First-principles data

Task: estimate the HSE06 hybrid DFT result for Re₂GaC (P6₃/mmc, hexagonal).
Answer: cell volume 98.80 Å³ and number of formula units Z 2

Q: What does r2SCAN meta-GGA give for τ-Ni₂₁B₆Sb₂?
A: The cell volume (Z = 4) is 1155 Å³ and the volume per atom is 9.960 Å³.

Q: What does PET-MAD-S 1.6 (machine-learned potential) give for GaAl₃Sb₂As₂ (Pmm2, orthorhombic)?
A: The cell volume (8 atoms) is 208.2 Å³.

Q: What does r²SCAN+rVV10 give for Y(OH)F₂·H₂O (C2/m, monoclinic)?
A: The cell volume is 295.4 Å³ and the number of formula units Z is 4.

Task: estimate the r2SCAN meta-GGA result for In₄GaPSb₄ (Cm, monoclinic).
Answer: cell volume 636.4 Å³ and number of formula units Z 2

Task: estimate the PET-MAD-S 1.6 (machine-learned potential) result for ScHfRu₂ (P4/mmm, tetragonal).
Answer: cell volume (Z = 1) 66.83 Å³ and volume per atom 16.71 Å³

Task: estimate the DFT (PBEsol) result for KLaSSe (R3m, rhombohedral).
Answer: cell volume (hexagonal axes) 356.4 Å³ and number of formula units Z 3

Q: What does HSE06 hybrid DFT give for ZnTiF₆ (Fm-3m, cubic)?
A: The cell volume is 471.4 Å³ and the number of formula units Z is 4.

Task: estimate the PET-OMAD-S (machine-learned potential) result for IrAsS (Pca21).
Answer: cell volume (Z = 4) 193.2 Å³

Task: estimate the PET-MAD-S 1.6 (machine-learned potential) result for AlGaAs₂ (Cm, monoclinic).
Answer: cell volume 548.7 Å³ and number of atoms in the cell 24

Task: estimate the DFT (PBEsol) result for Sc₃HfCu₂ (P4mm, tetragonal).
Answer: cell volume 112.4 Å³ and number of atoms in the cell 6

Q: What does MACE-MPA-0 (machine-learned potential) give for CaLaAlO₄ (I4mm, tetragonal)?
A: The cell volume is 172.1 Å³, the number of atoms in the cell is 14 and the volume per atom is 12.29 Å³.

Task: estimate the DFT (PBEsol) result for NiAu₆Al (P4/mmm, tetragonal).
Answer: cell volume (Z = 1) 127.0 Å³

Task: estimate the DFT (PBE) result for K₂NaBiO₄ (P2/c, monoclinic).
Answer: cell volume (Z = 2) 260.0 Å³ and volume per atom 16.25 Å³

Q: What does PET-OMat-S (machine-learned potential) give for In2PSb (P-4m2)?
A: The cell volume (4 atoms) is 125.1 Å³.

Q: What does optB88-vdW give for AlVC₂ (P6₃mc, hexagonal)?
A: The cell volume (8 atoms) is 94.58 Å³ and the volume per atom is 11.82 Å³.